1. KIn2NpI6 [R3, No. 146]: r2SCAN+rVV10 saturation magnetization 0.10 T
2. C18H8CuF4N2O4 [P-1, No. 2]: r2SCAN+rVV10 saturation magnetization 0.031 T
3. La4SnBiN [Cmcm]: r2SCAN+rVV10 saturation magnetization 0.073 T, DOS spin polarization at EF 30 %
4. NiSc7Br12 [R-3, No. 148]: r2SCAN+rVV10 saturation magnetization 0.023 T
5. Ba3NiRuIrO9 [P-3m1, No. 164]: r2SCAN+U saturation magnetization 0.057 T, DOS spin polarization at EF 100 %
6. Bi3AmRu4O14 [R-3m, No. 166]: r²SCAN saturation magnetization 0.23 T, DOS spin polarization at EF 28 %
7. Sr6GaN [C2/m, No. 12]: r2SCAN+rVV10 saturation magnetization 0.063 T, DOS spin polarization at EF 14 %
8. RbPuSnBr6 [P312, No. 149]: r2SCAN+U saturation magnetization 0.16 T
9. Ca6Mg2N [Fm-3m]: r²SCAN saturation magnetization 0.040 T, DOS spin polarization at EF 17 %
10. BaLa3In2 [Pm, No. 6]: r²SCAN saturation magnetization 0.054 T, DOS spin polarization at EF 41 %
11. YCrI6 [C2, No. 5]: r2SCAN+U+rVV10 saturation magnetization 0.11 T
12. CsCrPuO6 [Imma, No. 74]: r²SCAN saturation magnetization 0.25 T, DOS spin polarization at EF 100 %
13. Sc2Zn3Ga [Pmm2]: r²SCAN saturation magnetization 0.064 T, DOS spin polarization at EF 12 %
14. Eu2Zn2As3 [C2/m, No. 12]: r²SCAN saturation magnetization 1.02 T, DOS spin polarization at EF 53 %
15. La6IrTe5 [C2/m, No. 12]: r2SCAN+rVV10 saturation magnetization 0.037 T, DOS spin polarization at EF -57 %
16. Ni4B2S6O25 [P-3, No. 147]: r2SCAN+U saturation magnetization 0.23 T